Calculated properties

With r2SCAN meta-GGA, we obtain for Cs2AuAs (space group Cmcm) a longest center-to-vertex distance in the As coordination polyhedron of 2.502 angstrom.